{"formula": "CsRb2BiI6", "sg": "R3", "xc": "r2SCAN+rVV10", "magnitude of the Bi quadrupole coupling constant [MHz]": 5.69, "highest NQR transition frequency for Bi [MHz]": 0.948}
{"formula": "SrLa2PtO5", "sg": "#127", "xc": "r2SCAN", "magnitude of the La quadrupole coupling constant [MHz]": 32.9, "highest NQR transition frequency for La [MHz]": 6.39}
{"formula": "CaMgAuIn", "sg": "#36", "xc": "r2SCAN", "magnitude of the Mg quadrupole coupling constant [MHz]": 4.32, "highest NQR transition frequency for Mg [MHz]": 1.24, "Vzz(In) [×10²¹ V/m²]": -4.39, "electric field gradient asymmetry η at the indium nucleus": 0.01, "magnitude of the In quadrupole coupling constant [MHz]": 82.0, "highest NQR transition frequency for In [MHz]": 13.7}
{"formula": "Mg14NiBi", "sg": "#187", "xc": "r2SCAN", "magnitude of the Bi quadrupole coupling constant [MHz]": 126, "highest NQR transition frequency for Bi [MHz]": 21.0}
{"formula": "FeRh4PdGa2", "sg": "#123", "xc": "r2SCAN", "magnitude of the Pd quadrupole coupling constant [MHz]": 67.4, "highest NQR transition frequency for Pd [MHz]": 20.2}
{"formula": "Sc3Cu3GeSi2", "sg": "#189", "xc": "r2SCAN", "magnitude of the Cu quadrupole coupling constant [MHz]": 5.33, "highest NQR transition frequency for Cu [MHz]": 2.67, "Vzz(Ge) [×10²¹ V/m²]": 0.88, "electric field gradient asymmetry η at the germanium nucleus": 0.00, "magnitude of the Ge quadrupole coupling constant [MHz]": 4.17, "highest NQR transition frequency for Ge [MHz]": 0.696}
{"formula": "MnFeZnGa", "sg": "I-4m2", "xc": "r2SCAN", "magnitude of the Ga quadrupole coupling constant [MHz]": 23.1, "highest NQR transition frequency for Ga [MHz]": 11.6}
{"formula": "K2Li2PuS4", "sg": "C2/m", "xc": "r2SCAN", "magnitude of the Li quadrupole coupling constant [MHz]": 0.033, "highest NQR transition frequency for Li [MHz]": 0.017}
{"formula": "Er2Pd2In", "sg": "#127", "xc": "r2SCAN", "magnitude of the In quadrupole coupling constant [MHz]": 178, "highest NQR transition frequency for In [MHz]": 29.6}
{"formula": "BaCaCoO4", "sg": "P21/m", "xc": "r2SCAN+U", "magnitude of the Ca quadrupole coupling constant [MHz]": 2.27, "highest NQR transition frequency for Ca [MHz]": 0.452, "Vzz(Co) [×10²¹ V/m²]": 3.55, "electric field gradient asymmetry η at the cobalt nucleus": 0.66, "magnitude of the Co quadrupole coupling constant [MHz]": 36.1, "highest NQR transition frequency for Co [MHz]": 7.38}
{"formula": "BaLaMg2Ru", "sg": "P4/mmm", "xc": "r2SCAN", "magnitude of the La quadrupole coupling constant [MHz]": 84.6, "highest NQR transition frequency for La [MHz]": 18.1, "Vzz(Mg) [×10²¹ V/m²]": -3.11, "electric field gradient asymmetry η at the magnesium nucleus": 0.18, "magnitude of the Mg quadrupole coupling constant [MHz]": 15.0, "highest NQR transition frequency for Mg [MHz]": 4.47}
{"formula": "NiGeTeO6", "sg": "#163", "xc": "r2SCAN+U", "magnitude of the O quadrupole coupling constant [MHz]": 7.65, "highest NQR transition frequency for O [MHz]": 2.17}
{"formula": "MgRuO4", "sg": "#13", "xc": "r2SCAN", "magnitude of the Ru quadrupole coupling constant [MHz]": 121, "highest NQR transition frequency for Ru [MHz]": 32.7}
{"formula": "Ba2Cu2CmNbO8", "sg": "#123", "xc": "r2SCAN+U", "magnitude of the Cu quadrupole coupling constant [MHz]": 66.9, "highest NQR transition frequency for Cu [MHz]": 33.4, "Vzz(Nb) [×10²¹ V/m²]": -7.19, "electric field gradient asymmetry η at the niobium nucleus": 0.00, "magnitude of the Nb quadrupole coupling constant [MHz]": 55.7, "highest NQR transition frequency for Nb [MHz]": 9.28}
{"formula": "Ti2NbIn", "sg": "P4/mmm", "xc": "r2SCAN", "magnitude of the Nb quadrupole coupling constant [MHz]": 73.4, "highest NQR transition frequency for Nb [MHz]": 12.2, "Vzz(In) [×10²¹ V/m²]": -10.1, "electric field gradient asymmetry η at the indium nucleus": 0.00, "magnitude of the In quadrupole coupling constant [MHz]": 188, "highest NQR transition frequency for In [MHz]": 31.3}
{"formula": "BaLa2Ir", "sg": "#166", "xc": "r2SCAN", "magnitude of the La quadrupole coupling constant [MHz]": 18.9, "highest NQR transition frequency for La [MHz]": 4.05}
{"formula": "UH2I2Cl2", "sg": "#12", "xc": "r2SCAN+rVV10", "magnitude of the I quadrupole coupling constant [MHz]": 357, "highest NQR transition frequency for I [MHz]": 107, "Vzz(Cl) [×10²¹ V/m²]": 2.21, "electric field gradient asymmetry η at the chlorine nucleus": 0.02, "magnitude of the Cl quadrupole coupling constant [MHz]": 4.37, "highest NQR transition frequency for Cl [MHz]": 2.18}
{"formula": "K2MoBr4F2", "sg": "Fmmm", "xc": "r2SCAN+U+rVV10", "magnitude of the Mo quadrupole coupling constant [MHz]": 9.79, "highest NQR transition frequency for Mo [MHz]": 2.93, "Vzz(F) [×10²¹ V/m²]": -7.22, "electric field gradient asymmetry η at the fluorine nucleus": 0.60}
{"formula": "NbZnAl", "sg": "Imma", "xc": "r2SCAN", "magnitude of the Zn quadrupole coupling constant [MHz]": 4.00, "highest NQR transition frequency for Zn [MHz]": 1.14, "Vzz(Al) [×10²¹ V/m²]": 0.67, "electric field gradient asymmetry η at the aluminum nucleus": 0.03, "magnitude of the Al quadrupole coupling constant [MHz]": 2.37, "highest NQR transition frequency for Al [MHz]": 0.712}
{"formula": "Ba2USbSe6", "sg": "#14", "xc": "r2SCAN+rVV10", "magnitude of the Sb quadrupole coupling constant [MHz]": 23.6, "highest NQR transition frequency for Sb [MHz]": 6.43}
{"formula": "LaNiIn3", "sg": "#107", "xc": "r2SCAN", "magnitude of the Ni quadrupole coupling constant [MHz]": 1.42, "highest NQR transition frequency for Ni [MHz]": 0.712}
{"formula": "BaSrLaBiO6", "sg": "P222", "xc": "r2SCAN", "magnitude of the Bi quadrupole coupling constant [MHz]": 10.4, "highest NQR transition frequency for Bi [MHz]": 1.68}
{"formula": "C30H12F6N2O2S4", "sg": "#2", "xc": "r2SCAN+rVV10", "magnitude of the N quadrupole coupling constant [MHz]": 4.25, "highest NQR transition frequency for N [MHz]": 3.31}
{"formula": "C15H13Cl2NOS", "sg": "#2", "xc": "r2SCAN+rVV10", "magnitude of the N quadrupole coupling constant [MHz]": 4.96, "highest NQR transition frequency for N [MHz]": 3.78, "Vzz(S) [×10²¹ V/m²]": 17.9, "electric field gradient asymmetry η at the sulfur nucleus": 0.67, "magnitude of the S quadrupole coupling constant [MHz]": 30.0, "highest NQR transition frequency for S [MHz]": 16.1}